Computed values

B2 ScAg by revPBE → cell volume (2 atoms) 41.68 Å³, volume per atom 20.84 Å³
MnNi7 (No. 225) by MEAM (force field) → cell volume (Z = 4) 355.1 Å³